compound; symmetry; method; remark; result
tetragonal Te5Se3; I4/mmm, No. 139; PET-OMat-S (machine-learned potential); -; "unit-cell volume (16 atoms) 462.0 Å³; volume per atom 28.88 Å³"
orthorhombic Lu2RhCoC2; Pmmm, No. 47; MACE-MPA-0 (machine-learned potential); -; unit-cell volume (6 atoms) 89.38 Å³
tetragonal C3H2O4; P41212, No. 92; r2SCAN+rVV10; -; "unit-cell volume 379.4 Å³; number of atoms in the cell 36"
SrBiO2Cl; Cmcm; r²SCAN; -; "unit-cell volume 401.0 Å³; number of atoms in the cell 20; volume per atom 20.05 Å³"
A15 V3Ga; Pm-3n; GGA-PBEsol; -; unit-cell volume (8 atoms) 105.3 Å³
orthorhombic Ba3Co2O5; Immm, No. 71; PBE+U; -; "unit-cell volume 337.4 Å³; number of atoms in the cell 20"
Hf2Co3Ru; P63/mmc; r²SCAN; -; "unit-cell volume 171.4 Å³; number of atoms in the cell 12"
Sr4Bi2S; I4/mmm; SOGGA; -; unit-cell volume (14 atoms) 511.6 Å³
monoclinic RbNaCeS3; P21/m, No. 11; r2SCAN+rVV10; -; unit-cell volume (Z = 2) 322.2 Å³
monoclinic Ni2CuAuSe8; C2/m, No. 12; PET-OMat-S (machine-learned potential); -; "unit-cell volume 503.1 Å³; number of atoms in the cell 24; volume per atom 20.96 Å³"
orthorhombic Sr28In11; Imm2, No. 44; r²SCAN; -; "unit-cell volume (78 atoms) 3225 Å³; volume per atom 41.35 Å³"
tetragonal ThMn2Cu2; I4/mmm, No. 139; r²SCAN; -; "unit-cell volume 179.7 Å³; number of atoms in the cell 10"
hcp titanium; -; LDA; -; "unit-cell volume 32.15 Å³; number of atoms in the cell 2"
rhombohedral VNbMoP3; R3, No. 146; OFR2; -; "unit-cell volume (hexagonal axes, 18 atoms) 260.7 Å³; volume per atom 14.48 Å³"
trigonal SnGeSi; P-3m1, No. 164; HSE06; -; unit-cell volume (6 atoms) 153.6 Å³
fcc iridium; Fm-3m, No. 225; GGA-PBEsol; -; unit-cell volume (4 atoms) 56.33 Å³
tetragonal ZnIn2GeP4; I-42m, No. 121; r²SCAN; -; "unit-cell volume 363.8 Å³; number of formula units Z 2"
monoclinic Sb4As2S3; C2/m, No. 12; r²SCAN; doubtful: it relaxed to a cell whose proportions differ from the given one's by over 8%; "unit-cell volume (Z = 2) 488.4 Å³; volume per atom 27.13 Å³"
B1 aluminum nitride; -; HSE06+D3; -; "unit-cell volume 63.68 Å³; number of formula units Z 4"
hexagonal LaNi4Ga6; P-6m2, No. 187; r²SCAN; -; "unit-cell volume 165.0 Å³; number of atoms in the cell 11"
cubic Zr6PtGa; Pm-3, No. 200; r²SCAN; -; unit-cell volume (8 atoms) 163.0 Å³
triclinic C9H7P3; P-1, No. 2; rVV10; -; "unit-cell volume 492.3 Å³; number of formula units Z 2"
BaRh2Si2; C2/c; r²SCAN; -; "unit-cell volume (20 atoms) 415.6 Å³; volume per atom 20.78 Å³"
rhombohedral ordered Sc0.625Al0.375N; R-3m, No. 166; HSE06; -; "unit-cell volume (hexagonal axes) 486.7 Å³; number of atoms in the cell 48"
T-yttrium tantalate; -; PET-OMAD-S (machine-learned potential); -; "unit-cell volume 290.4 Å³; number of formula units Z 4; volume per atom 12.10 Å³"
CsAlC2O6; R-3; GGA-PBEsol; -; "unit-cell volume (hexagonal axes) 390.6 Å³; number of formula units Z 3"
TiNb3C2N2; P3m1; PET-OMat-S (machine-learned potential); -; "unit-cell volume 178.9 Å³; number of formula units Z 2"
monoclinic Rb2Y2HfSe6; C2/m, No. 12; r2SCAN+rVV10; -; "unit-cell volume 683.8 Å³; number of atoms in the cell 22"
orthorhombic BaCuInSn2; Imm2, No. 44; PET-MAD-S 1.6 (machine-learned potential); -; "unit-cell volume (Z = 2) 265.3 Å³; volume per atom 26.53 Å³"
orthorhombic Co2PtMn; Pmmm, No. 47; SevenNet-0 (machine-learned potential); "not the ground state; doubtful: it relaxed to a cell whose proportions differ from the given one's by over 8%"; unit-cell volume (4 atoms) 48.08 Å³
LaZn2Al; Amm2; r²SCAN; -; "unit-cell volume 330.4 Å³; number of atoms in the cell 16; volume per atom 20.65 Å³"
AgCu; Pmma; PET-OMAD-S (machine-learned potential); -; "unit-cell volume (4 atoms) 56.13 Å³; volume per atom 14.03 Å³"